Cr8Mn in I4/mmm, face: (0 0 1) / DFT-PBEsol / average surface energy γ_avg of the Wulff particle: 3.68 J m-2 / flatness of the minimum-surface-energy crystal shape: 1 / equilibrium crystal shape (ECS) elongation: 1 / equilibrium crystal shape (ECS) sphericity Ψ: 0.95 / formation energy at a particle size of 5 nm: 0.335 eV/atom / relative area of the {001} form in the equilibrium morphology: 4 %
wadsleyite (magnesium orthosilicate) / DFT-r2SCAN / average surface energy γ_avg of the Wulff particle: 1.70 J m-2 / flatness of the minimum-surface-energy crystal shape: 1.04 / equilibrium crystal shape (ECS) elongation: 1.04 / equilibrium crystal shape (ECS) sphericity Ψ: 0.93 / formation energy at a particle size of 5 nm: -2.909 eV/atom
Rb2LiNbTe4 in Fddd / r2SCAN+rVV10 / average surface energy γ_avg of the Wulff particle: 0.22 J m-2 / percentage of total facet area from the dominant form in the equilibrium morphology: 42 % / flatness of the minimum-surface-energy crystal shape: 1.1 / equilibrium crystal shape (ECS) elongation: 1.77 / equilibrium crystal shape (ECS) sphericity Ψ: 0.87 / formation energy at a particle size of 5 nm: -0.868 eV/atom
V3S4 (trivanadium tetrasulfide) in P63/m, face: (0 0 1) / DFT-PBEsol / average surface energy γ_avg of the Wulff particle: 0.85 J m-2 / percentage of total facet area from the dominant form in the equilibrium morphology: 71 % / flatness of the minimum-surface-energy crystal shape: 1 / equilibrium crystal shape (ECS) elongation: 1.05 / equilibrium crystal shape (ECS) sphericity Ψ: 0.94 / formation energy at a particle size of 5 nm: -1.031 eV/atom
ThRu3 in Cmcm / DFT-r2SCAN / average surface energy γ_avg of the Wulff particle: 1.41 J m-2 / percentage of total facet area from the dominant form in the equilibrium morphology: 49 % / flatness of the minimum-surface-energy crystal shape: 2.36 / equilibrium crystal shape (ECS) elongation: 1.01 / equilibrium crystal shape (ECS) sphericity Ψ: 0.83 / formation energy at a particle size of 5 nm: 0.094 eV/atom
Sr2Ca2Ni13 in R-3m / DFT-r2SCAN / average surface energy γ_avg of the Wulff particle: 0.37 J m-2 / percentage of total facet area from the dominant form in the equilibrium morphology: 81 % / equilibrium crystal shape (ECS) elongation: 1
SrPtO3 in Pnma / DFT-r2SCAN / average surface energy γ_avg of the Wulff particle: 0.77 J m-2 / percentage of total facet area from the dominant form in the equilibrium morphology: 61 % / flatness of the minimum-surface-energy crystal shape: 1.2 / equilibrium crystal shape (ECS) elongation: 2.9 / equilibrium crystal shape (ECS) sphericity Ψ: 0.79 / formation energy at a particle size of 5 nm: -1.607 eV/atom
CsTa6Nb12C9O6 in P-31m / DFT-r2SCAN / average surface energy γ_avg of the Wulff particle: 0.67 J m-2 / percentage of total facet area from the dominant form in the equilibrium morphology: 77 % / flatness of the minimum-surface-energy crystal shape: 6.56 / equilibrium crystal shape (ECS) elongation: 1 / equilibrium crystal shape (ECS) sphericity Ψ: 0.53 / formation energy at a particle size of 5 nm: -1.102 eV/atom
Ti9Hg2B16 in P-3m1 / DFT-r2SCAN / average surface energy γ_avg of the Wulff particle: 1.83 J m-2 / percentage of total facet area from the dominant form in the equilibrium morphology: 60 % / flatness of the minimum-surface-energy crystal shape: 3.55 / equilibrium crystal shape (ECS) elongation: 1 / equilibrium crystal shape (ECS) sphericity Ψ: 0.72 / formation energy at a particle size of 5 nm: -0.807 eV/atom